NbFePt14 (P4/mmm); r2SCAN meta-GGA; avg. Bader charge (Nb) 1.76 e; avg. Bader charge (Fe) 1.07 e; avg. Bader charge (Pt) -0.20 e